Computed values

a (100)-oriented orthorhombic AgF₂ surface (terminated by half a plane of Ag, with F beneath) was studied in DFT (r2SCAN), where its change in distance of the outermost Ag atoms from the slab midplane on relaxation equals -0.92 angstrom.
Ni₂Pd₃Au (space group P4/mmm) was studied in DFT (r2SCAN), where its lightness (L*) equals 85, its CIELAB red-green coordinate a* equals -1, its b* value equals 5 and its C*ab equals 5.
Within DFT (r2SCAN), Li₂MgCdTe₂Br₂ (space group Pmc2₁) is found to have a ρ of 3.85 g cm⁻³, a ΔE vs. competing phases of 43 meV per atom and a crystal binding energy relative to isolated atoms of 2.88 eV/atom.
Within DFT (r2SCAN), Ca2Y2O5 (space group P-3m1) is found to have a net magnetic moment μ of 0.00 μB/atom.
Within DFT (r2SCAN), a (211)-oriented Ta₂Co surface (space group I4/mcm) (Co-terminated, with Ta beneath) is found to have an average surface stress (fxx + fyy)/2 (positive in tension) of 3.5 N/m.
Within HSE06 + spin-orbit coupling, TaFeP (space group Pnma) is found to have an intrinsic σ/τ at 300 K of 92 ×10¹⁸ per Ω m s, an intrinsic σ/τ at 600 K of 92 ×10¹⁸ per Ω m s and an intrinsic σ/τ at 900 K of 93 ×10¹⁸ per Ω m s.
Within DFT (r2SCAN), Ca₂Ni₁₆Ga (space group R3m) is found to have a 3d orbital population per Ni atom (occupied states) of 8.9, an occupied Ni 3d band centre relative to EF of -2.09 eV, a 4s orbital population per Ga atom (occupied states) of 1.3, an occupied Ga 4s band centre relative to EF of -7.72 eV, a 4p orbital population per Ga atom (occupied states) of 2.6 and an occupied Ga 4p band centre relative to EF of -4.51 eV.
Li₂Ag₂TiS₄ (space group I4̄2m) was studied in DFT-PBEsol, where its ε(0) equals 8.2.
Li2PbCdO4 (space group I-42m) was studied in DFT (r2SCAN), where its hole effective mass in the ab plane equals 2.5 m₀ and its mh* (∥ c) equals 7.6 m₀.
Within r2SCAN + spin-orbit coupling, free holes in CaTi(SO₄)₃ (space group R3c) (remark: The holes are so heavy that they may hop rather than move in bands, which the calculation assumes) is found to have a S (300 K, doping 1e+18 cm⁻³) of 767 uV/K, a S (300 K, doping 1e+19 cm⁻³) of 569 uV/K, a S (300 K, doping 1e+20 cm⁻³) of 370 uV/K and a S (300 K, doping 1e+21 cm⁻³) of 172 uV/K.
ZrCu₄Si₂ (space group P4₂/mnm) was studied in DFT (r2SCAN), where its Drude plasma frequency equals 4.03 eV, its square root of the mean-square Fermi velocity equals 5.15 ×10⁵ m/s, its ρλ equals 16.9 ×10⁻¹⁶ Ω m², its smallest intraband plasma frequency equals 3.98 eV, its maximum plasma frequency equals 4.13 eV and its product of resistivity and electron mean free path along the most favourable axis equals 16.4 ×10⁻¹⁶ Ω m².
BaCa3Pt (space group I4mm) was studied in r2SCAN+rVV10 (remark: metallic, and in good metals electrons carry most of the heat), where its bulk modulus divided by modulus of rigidity equals 1.62, its longitudinal elastic wave velocity (vl) equals 3.12 km/s, its transverse wave speed cT equals 1.82 km/s, its average acoustic velocity equals 2.01 km/s, its Debye temp. equals 177 K and its κ_min equals 0.33 W m⁻¹ K⁻¹.